GGA-PBEsol gives GaAlAs2 (gallium aluminum arsenide) in No. 156 a conventional cell volume of 91.97 Å³ and a number of formula units Z of 1.

r²SCAN+rVV10 gives the Ti-V compound Ti5V in No. 189 a volume of the conventional unit cell of 98.98 Å³, a number of atoms in the cell of 6 and a volume per atom of 16.50 Å³.

PET-OMat-S (machine-learned potential) gives Sr2CrO4 (strontium chromium oxide) in No. 69 (remark: not the ground state) a unit cell volume (28 atoms) of 376.6 Å³.

r²SCAN gives FeCoZn2 in P4mm a volume of the unit cell of 50.12 Å³ and a number of formula units Z of 1.